First-principles data

CaRhSn (Pnma) was studied in r²SCAN, where its C_abs/V of a small sphere in water (400–700 nm) equals 25 μm²/μm³ and its C_abs/V of a small sphere in water (700–1350 nm) equals 6.4 μm²/μm³. Within r²SCAN, Y2Ge (P-62m) is found to have a computed bandgap of 0.00 eV.